DFT results

Crystal  Symmetry  Case  Method  Quasiparticle weight Z at the Fermi level by G0W0 from r2SCAN  Narrowing of the bands at the Fermi level by G0W0 from r2SCAN [%]  Occupied bandwidth by G0W0 from r2SCAN [eV]
monoclinic Ta3Nb3O10F8  Cm  start: r²SCAN  G0W0 from r²SCAN  0.53  4  0.42